LiBa2TiN3 (P4/nmm) by r2SCAN => mass density 5.34 g cm⁻³, E_coh 4.56 eV/atom, electronic density of states at the Fermi level N(EF) 0.03 per eV per atom
Na5BiS4 (Immm) by r2SCAN+rVV10 => mass density 3.11 g cm⁻³, energy relative to competing phases 59 meV per atom, E_coh 3.12 eV/atom
SrPtSn (Pnma) by PBE => mass density 8.91 g cm⁻³, energy relative to competing phases -99 meV per atom, E_coh 4.29 eV/atom, electronic density of states at the Fermi level N(EF) 0.419 per eV per atom
KRhSb (P4/nmm, #129) by r2SCAN => mass density 4.58 g cm⁻³, energy relative to competing phases 28 meV per atom, E_coh 3.44 eV/atom, electronic density of states at the Fermi level N(EF) 0.56 per eV per atom
YbMgS2 (R-3m, #166) by r2SCAN => mass density 5.47 g cm⁻³, E_coh 4.42 eV/atom, electronic density of states at the Fermi level N(EF) 0.114 per eV per atom
defect chalcopyrite CdIn2Se4 by r2SCAN+rVV10 => mass density 5.46 g cm⁻³, energy relative to competing phases -25 meV per atom, E_coh 3.20 eV/atom [measured: density = 5.54 g/cm³ (β)]
Gd3ScS6 (P21/m) by PBE => mass density 5.55 g cm⁻³, energy relative to competing phases 29 meV per atom, E_coh 5.39 eV/atom
CaFeO3 (Pnma) by PBE => mass density 4.48 g cm⁻³, energy relative to competing phases 4 meV per atom, E_coh 5.24 eV/atom, electronic density of states at the Fermi level N(EF) 0.27 per eV per atom
Li2Mn(O2)(PO4) (P4_2/m, #84) by r2SCAN+U => mass density 3.12 g cm⁻³, energy relative to competing phases 211 meV per atom
Yb2ScSi2 (P4/mbm) by r2SCAN => mass density 6.69 g cm⁻³, energy relative to competing phases 56 meV per atom, E_coh 4.17 eV/atom, electronic density of states at the Fermi level N(EF) 1.41 per eV per atom
α-NaSbS2 by r2SCAN+rVV10 => mass density 3.67 g cm⁻³, energy relative to competing phases -59 meV per atom, E_coh 3.33 eV/atom [measured: NaSbS2 (β, NaCl type, high-temperature modification, Fm-3m): density = 3.54 g/cm³ (directly measured, not X-ray density)]
POIBr2 (Pnma, #62) by r2SCAN+D4 => mass density 3.64 g cm⁻³, energy relative to competing phases 51 meV per atom
MnCrS2 (R-3m, #166) by r2SCAN => mass density 4.25 g cm⁻³, energy relative to competing phases 77 meV per atom, E_coh 4.10 eV/atom, electronic density of states at the Fermi level N(EF) 0.36 per eV per atom
Ir2GeSi (Fm-3m, #225) by PBEsol => mass density 14.61 g cm⁻³, average nearest-neighbor distance 2.616 Å, unit-cell edge length a 6.042 Å, average nearest-neighbor distance at the 8-coordinate Ir site 2.616 Å
CuAu-type CuGaS2 by r2SCAN => mass density 4.41 g cm⁻³, energy relative to competing phases 11 meV per atom [measured: CuGaS2 (gallite, I-42d): density = 4.35 g/cm³ (calculated from X-ray cell)]
SrBeSiO4 (P6_3, #173) by r2SCAN => mass density 3.72 g cm⁻³, energy relative to competing phases 2 meV per atom, E_coh 6.27 eV/atom